First-principles data

Formula, Space group, Theory, Result
ScPoBr, Pmmn, PET-MAD-S 1.6+D3(BJ) (machine-learned potential), cell volume V (6 atoms) 188.7 Å³
β-NaFeO2-type magnesium tin nitride, -, DFT-LDA, conventional cell volume (Z = 4) 216.9 Å³; volume per atom 13.56 Å³
trigonal Sr₃SSe₂, P3̄m1, HSE, cell volume V 178.0 Å³; number of formula units Z 1
tetragonal VMg₂F₆, P4₂/mnm, r²SCAN, volume of the conventional unit cell 204.5 Å³; number of atoms in the cell 18
rhombohedral In₄HgAs₄Se, R3m, r2SCAN+rVV10, volume of the unit cell (hexagonal axes) 850.5 Å³; number of atoms in the cell 30; volume per atom 28.35 Å³
HfWO4, Pc, GGA-PBE, cell volume V (Z = 2) 140.3 Å³; volume per atom 11.69 Å³
orthorhombic AlIrO₄, Cmmm, MACE-MPA-0 (machine-learned potential), conventional cell volume 121.9 Å³; number of formula units Z 2; volume per atom 10.16 Å³
orthorhombic GaY₃O₆, Cmc2₁, HSE, cell volume 528.4 Å³; number of atoms in the cell 40
In2Te3, P-3m1, HSE06+D3, unit cell volume 146.3 Å³; number of formula units Z 1
half-Heusler SnAuMg, F4̄3m, TPSS, cell volume V 271.6 Å³; number of formula units Z 4; volume per atom 22.63 Å³
cubic Zr₃SiC, Pm3̄m, GGA-PBEsol, cell volume V (5 atoms) 87.09 Å³
cubic Hf₂SrBaO₆, Fm3̄m, SevenNet-l3i5 (machine-learned potential), volume of the conventional unit cell 581.1 Å³; number of formula units Z 4; volume per atom 14.53 Å³
monoclinic Nb₄Ti₂Si₃C₃, C2/c, r²SCAN, unit cell volume 647.5 Å³; number of atoms in the cell 48
LaSbF8, Cccm, r²SCAN, unit cell volume 714.4 Å³; number of atoms in the cell 40; volume per atom 17.86 Å³
monoclinic PdRh₂Si₃, P2₁/c, r²SCAN, unit cell volume (Z = 4) 337.9 Å³
ordered Hf₀.₅Zr₀.₅O₂, P4̄m2, SevenNet-l3i5 (machine-learned potential), unit-cell volume (6 atoms) 69.08 Å³